Computed values

* AgRbF4 in I4/mcm, No. 140: PBE0 total magnetic moment per formula unit 0.00 μB
* PdPtFe2 in Pmmm, No. 47: SCAN (remark: another spin order may be lower) total magnetic moment per formula unit 6.96 μB
* V2TaNbO8 in Pm, No. 6: PBEsol (remark: another spin order may be lower) total magnetic moment per formula unit 3.96 μB
* Pt4Pd4Co in Cm, No. 8: OFR2 (remark: another spin order may be lower) total magnetic moment per formula unit 3.88 μB